Computed values

We ran r²SCAN on Ti2Fe3IrSi2 [Pn-3m] and found that its unit-cell volume (16 atoms) is 195.2 Å³.

When CsCl-type LiPd [Pm-3m] is calculated with r²SCAN, the unit-cell volume (2 atoms) is 25.93 Å³ and the volume per atom is 12.97 Å³.

When AlPd3Y2 [P63/mmc] is calculated with r²SCAN, the unit cell volume is 224.3 Å³ and the number of formula units Z is 2.

We ran PBEsol on Ag2Y2TeSe3 [Cm] and found that its unit-cell volume (16 atoms) is 393.7 Å³.

We ran PBE+D3(BJ) on ReMoS2Se2 [P3m1] and found that its unit-cell volume is 108.8 Å³ and its number of atoms in the cell is 6.

When CaSr2BaS4 [Cmmm] is calculated with HSE06, the volume of the unit cell is 442.6 Å³, the number of formula units Z is 2 and the volume per atom is 27.66 Å³.

When C3Se8 [P-1] is calculated with rev-vdW-DF2, the conventional cell volume (22 atoms) is 510.1 Å³.

When C49-titanium disilicide is calculated with r²SCAN, the unit-cell volume is 169.9 Å³, the number of atoms in the cell is 12 and the volume per atom is 14.16 Å³.